Calculated properties

## trigonal BaSn3Sb2 [P-3m1]
r2SCAN+rVV10 results
volume of the conventional unit cell: 182.5 Å³
number of formula units Z: 1

## CaLa2Se3 [P-3m1]
PET-OMat-S (machine-learned potential) results
volume of the conventional unit cell: 167.3 Å³
number of formula units Z: 1

## hexagonal Sc3ZnGa3Ge2 [P-62m]
r2SCAN+D3(BJ) results
volume of the conventional unit cell: 155.0 Å³
number of formula units Z: 1
volume per atom: 17.22 Å³

## Sr2NiPoO6 [C2/m]
r2SCAN+U results
volume of the conventional unit cell: 264.2 Å³
number of formula units Z: 2

## Rb4PtC16Cl6 [Cm]
r2SCAN+rVV10 results
volume of the conventional unit cell (Z = 4): 1977 Å³

## cubic Zr4Cu4AlGa3 [P-43m]
MACE-MPA-0 (machine-learned potential) results
volume of the conventional unit cell: 218.4 Å³
number of formula units Z: 1
volume per atom: 18.20 Å³

## tetragonal SrHfO3 [I4/mcm]
MACE-MPA-0 (machine-learned potential) results
volume of the conventional unit cell (Z = 4): 278.9 Å³

## orthorhombic Fe2Mo2O7 [Fdd2]
PBE+U results
volume of the conventional unit cell (88 atoms): 1230 Å³